HSE06 hybrid DFT run on B₂NP (#156) finished: unit cell volume = 34.64 Å³, number of formula units Z = 1
DFT (PBEsol) run on Cd₂HgS₃ (#36) finished: volume of the unit cell (24 atoms) = 598.1 Å³
BEEF-vdW run on Mg₃Ni₆TaV₂ (#65) finished: unit cell volume = 325.7 Å³, number of atoms in the cell = 24
AM05 run on O₂Zr (#12) finished: cell volume = 355.2 Å³, number of formula units Z = 8, volume per atom = 14.80 Å³
mBEEF run on BaSSeTe (#25) finished: cell volume (Z = 1) = 123.5 Å³
HSE06 hybrid DFT run on GaIrS (#31) finished: unit cell volume (Z = 2) = 96.89 Å³, volume per atom = 16.15 Å³
r2SCAN meta-GGA run on RuB3 (Pmm2) finished: conventional cell volume (Z = 4) = 134.2 Å³
HSEsol run on Lu2O2IF (P4/nmm) finished: unit cell volume (12 atoms) = 210.0 Å³
DFT (PBEsol) run on BrLaO₂Sr (#107) finished: volume of the unit cell (Z = 2) = 220.2 Å³
r2SCAN+D3(BJ) run on NbS₄Te₄W₃ (#156) finished: volume of the conventional unit cell = 259.8 Å³, number of formula units Z = 1, volume per atom = 21.65 Å³
DFT (PBEsol) run on α-AgO₃V (#15) finished: unit cell volume = 572.5 Å³, number of atoms in the cell = 40
r2SCAN meta-GGA run on Au₄BaSc₄ (#129) finished: cell volume = 412.4 Å³, number of formula units Z = 2
r2SCAN+D4 run on AlAs₃Ga₄N₂ (#160) finished: unit cell volume (hexagonal axes, 30 atoms) = 525.4 Å³
AM05 run on Ni2WSb (Fm-3m) (remark: doubtful) finished: unit-cell volume (Z = 4) = 220.8 Å³
DFT (PBEsol) run on CaCoGeSi₂ (#107) finished: conventional cell volume (Z = 2) = 160.5 Å³
r2SCAN meta-GGA run on F₅InZn (#15) finished: conventional cell volume (28 atoms) = 377.4 Å³
HSE06 hybrid DFT run on Al₂BaGa₂PbSe₈ (#89) finished: cell volume (Z = 1) = 390.8 Å³, volume per atom = 27.92 Å³
r2SCAN meta-GGA run on PbPdTi (#81) finished: unit cell volume (Z = 20) = 1229 Å³
HISS run on AuLuPd₄ (#216) finished: cell volume V (Z = 4) = 410.7 Å³, volume per atom = 17.11 Å³
DFT (PBEsol) run on Y2Cu2Al (Cmmm) finished: unit-cell volume = 196.7 Å³, number of formula units Z = 2
r2SCAN meta-GGA run on C₄Hf₂ScTi (#10) finished: unit cell volume (8 atoms) = 95.53 Å³
r2SCAN meta-GGA run on Ga3Al5PAs7 (R3m) finished: cell volume V (hexagonal axes) = 1080 Å³, number of formula units Z = 3
DFT (PBEsol) run on W2C (Pbcn) finished: unit cell volume (12 atoms) = 147.6 Å³
MACE-MPA-0 (machine-learned potential) run on AgRuTiW (#99) (remark: doubtful: it relaxed to a cell whose proportions differ from the given one's by over 8%) finished: cell volume = 63.18 Å³, number of atoms in the cell = 4, volume per atom = 15.79 Å³